compound	symmetry	theory	volume [A^3/atom]
Ir3Fe	P4/mmm, #123	HSE06	13.8